According to r2SCAN+U+rVV10, Ra2CrWO6 (C2/m) has a unit cell volume of 562.0 Å³, a number of formula units Z of 4 and a volume per atom of 14.05 Å³. According to PBEsol, tetragonal Cu$_2$RhPt (No. 139) has a conventional cell volume (Z = 2) of 103.4 Å³. At the revPBE level, rock salt CaSe (No. 225) shows a unit cell volume (8 atoms) of 218.3 Å³. According to PET-OMat-S (machine-learned potential), tetragonal LiAgIn$_2$S$_4$ (No. 82) has a unit cell volume of 388.4 Å³ and a number of atoms in the cell of 16. At the r2SCAN level, Ca3W2N6 (I4/mmm) shows a unit-cell volume of 297.0 Å³ and a number of formula units Z of 2. At the r2SCAN level, cubic Ru$_2$TaSn (No. 225) shows a cell volume (Z = 4) of 255.5 Å³. According to PBEsol, monoclinic Pt$_4$GeSi$_3$ (No. 6) has a unit cell volume of 121.7 Å³ and a number of formula units Z of 1. According to OFR2, trigonal Ti$_3$TaIn$_2$C$_2$ (No. 156) has a volume of the conventional unit cell (8 atoms) of 119.2 Å³ and a volume per atom of 14.90 Å³. According to EAM (force field), orthorhombic TiW (No. 65) has a volume of the unit cell of 67.16 Å³, a number of formula units Z of 2 and a volume per atom of 16.79 Å³. According to PBE, monoclinic VTaC$_2$ (No. 10) has a unit cell volume (12 atoms) of 122.4 Å³ and a volume per atom of 10.20 Å³. According to PBE, rhombohedral Yb$_3$(PO$_4$)$_2$ (No. 166) has a unit cell volume (hexagonal axes, Z = 3) of 473.9 Å³. According to LDA, RuTi (Pm-3m) has a volume of the conventional unit cell (2 atoms) of 27.63 Å³. According to PBEsol, tetragonal Ca$_2$MoWO$_8$ (No. 82) has a volume of the conventional unit cell of 307.6 Å³, a number of formula units Z of 2 and a volume per atom of 12.82 Å³. At the r2SCANh level, tetragonal UAs$_2$ (No. 129) shows a unit cell volume of 134.0 Å³, a number of formula units Z of 2 and a volume per atom of 22.33 Å³. At the r2SCAN level, rhombohedral Sr$_2$ZnSeO$_6$ (No. 166) shows a unit cell volume (hexagonal axes, Z = 6) of 727.8 Å³. At the r2SCAN level, monoclinic La$_3$MnRuS$_7$ (No. 4) shows a cell volume V (24 atoms) of 542.4 Å³. According to MACE-MPA-0 (machine-learned potential), cubic perovskite CaHfO$_3$ (No. 221) has a cell volume V (Z = 1) of 69.06 Å³. At the r2SCAN level, SnP (I4mm) shows a unit cell volume of 89.68 Å³ and a number of atoms in the cell of 4. At the PBE level, trigonal GdMnBr (No. 164) shows a volume of the conventional unit cell of 159.8 Å³ and a number of formula units Z of 2. At the AM05 level, cubic Na$_2$Te (No. 225) shows a volume of the conventional unit cell (12 atoms) of 389.2 Å³. At the SevenNet-0 (machine-learned potential) level, tetragonal Mg$_6$HgO$_7$ (No. 139) shows a volume of the unit cell (28 atoms) of 300.1 Å³. At the r2SCAN level, tetragonal CdZn$_4$S$_4$Se (No. 119) shows a unit cell volume (20 atoms) of 425.2 Å³. According to PBE, L12 AuPd$_3$ has a unit cell volume (Z = 1) of 64.10 Å³. At the PET-OMAD-S (machine-learned potential) level, trigonal GaAlN$_2$ (No. 156) shows a unit cell volume (12 atoms) of 131.1 Å³.